According to a learned potential, harmonic, at constant volume, on a structure that the potential relaxed and DFT didn't, hexagonal GeHfIr [P-62m] has a harmonic heat capacity at 298 K by a learned potential of 70.8 J/(mol K).

At the a learned potential, harmonic, at constant volume, on a structure that the potential relaxed and DFT didn't level, Na2CdGeO4 [I-42m] shows a harmonic heat capacity at 298 K by a learned potential of 156.8 J/(mol K).